Simulation summary

Pd$_9$PtSn$_2$ in P4/mmm, no. 123, Mössbauer signal from 119Sn nuclei
functional: DFT-r2SCAN
tin isomer shift referenced to SnO$_2$ or CaSnO$_3$: 1.55 mm/s
ΔE$_Q$(Sn): 0.15 mm/s
Sn-site V$_{zz}$: -1.79 ×10²¹ V/m²
asymmetry parameter η of the Sn EFG tensor: 0.00

ZrRh4Zn2Sn in P4/mmm, 119Sn Mössbauer spectrum
functional: DFT-r2SCAN
tin isomer shift referenced to SnO$_2$ or CaSnO$_3$: 1.28 mm/s
ΔE$_Q$(Sn): 0.17 mm/s
Sn-site V$_{zz}$: -2.02 ×10²¹ V/m²
asymmetry parameter η of the Sn EFG tensor: 0.00